{"compound": "RbAuP", "space_group": "No. 64", "method": "r2SCAN+rVV10", "volume of the unit cell [Å³]": 662.4, "number of formula units Z": 8}
{"compound": "CaAl2O4", "space_group": "No. 227", "method": "r²SCAN", "volume of the unit cell [Å³]": 600.9, "number of formula units Z": 8}
{"compound": "TiO(SO4)", "space_group": "No. 14", "method": "r2SCAN+rVV10", "volume of the unit cell [Å³]": 328.2, "number of formula units Z": 4}
{"compound": "Cu2ScF8", "space_group": "No. 12", "method": "r²SCAN", "volume of the unit cell (Z = 2) [Å³]": 260.3, "volume per atom [Å³]": 11.83}
{"compound": "Sr6Sb2AsS", "space_group": "No. 14", "method": "r2SCAN+rVV10", "volume of the unit cell [Å³]": 714.6, "number of atoms in the cell": 20}
{"compound": "LiNbO3", "space_group": "P4mm", "method": "MACE-MPA-0 (machine-learned potential)", "volume of the unit cell (5 atoms) [Å³]": 67.13}
{"compound": "AuInSTe", "space_group": "I212121", "method": "r²SCAN", "volume of the unit cell [Å³]": 454.9, "number of formula units Z": 4}
{"compound": "Cu3Rh", "space_group": "No. 71", "method": "r²SCAN", "volume of the unit cell [Å³]": 97.20, "number of atoms in the cell": 8}
{"compound": "CaY2O", "space_group": "No. 166", "method": "r²SCAN", "volume of the unit cell (hexagonal axes, Z = 3) [Å³]": 296.9}
{"compound": "rocksalt InN", "space_group": "No. 225", "method": "r²SCAN", "volume of the unit cell (8 atoms) [Å³]": 101.4, "volume per atom [Å³]": 12.67}
{"compound": "HoPtIn", "space_group": "No. 189", "method": "r²SCAN", "volume of the unit cell [Å³]": 191.8, "number of formula units Z": 3}
{"compound": "KCl3", "space_group": "No. 49", "method": "r²SCAN", "volume of the unit cell [Å³]": 250.9, "number of atoms in the cell": 8}
{"compound": "MgTi2Si2", "space_group": "No. 127", "method": "r²SCAN", "volume of the unit cell (10 atoms) [Å³]": 157.9, "volume per atom [Å³]": 15.79}
{"compound": "NaLaZr2O6", "space_group": "No. 38", "method": "LDA", "volume of the unit cell (Z = 2) [Å³]": 270.7, "volume per atom [Å³]": 13.53}
{"compound": "Ge2C3", "space_group": "No. 160", "method": "PET-MAD-S 1.6 (machine-learned potential)", "volume of the unit cell (hexagonal axes) [Å³]": 334.6, "number of formula units Z": 6}
{"compound": "TaAu5", "space_group": "No. 12", "method": "EAM (force field)", "remark": "doubtful: it relaxed to a cell whose proportions differ from the given one's by over 8%", "volume of the unit cell [Å³]": 209.4, "number of atoms in the cell": 12}
{"compound": "KAmPO4", "space_group": "No. 62", "method": "r²SCAN", "volume of the unit cell [Å³]": 398.7, "number of formula units Z": 4}
{"compound": "chalcopyrite CuInSe2", "space_group": "No. 122", "method": "RPBE", "volume of the unit cell (Z = 4) [Å³]": 423.0, "volume per atom [Å³]": 26.44}
{"compound": "Li4SrN2", "space_group": "No. 141", "method": "GGA-PBEsol", "volume of the unit cell (Z = 4) [Å³]": 382.9, "volume per atom [Å³]": 13.68}
{"compound": "Ba2CoAgC", "space_group": "No. 123", "method": "mBEEF", "volume of the unit cell [Å³]": 125.9, "number of formula units Z": 1, "volume per atom [Å³]": 25.18}
{"compound": "GaB2AsO6", "space_group": "No. 5", "method": "r²SCAN", "volume of the unit cell (20 atoms) [Å³]": 257.2}
{"compound": "cubic spinel Zn2GeO4", "space_group": "No. 227", "method": "vdW-DF-C09", "volume of the unit cell [Å³]": 587.5, "number of formula units Z": 8}
{"compound": "YAlO2S", "space_group": "No. 99", "method": "r²SCAN", "volume of the unit cell (5 atoms) [Å³]": 72.85, "volume per atom [Å³]": 14.57}
{"compound": "BaIrAsO6", "space_group": "No. 149", "method": "GGA-PBEsol", "volume of the unit cell [Å³]": 129.0, "number of atoms in the cell": 9}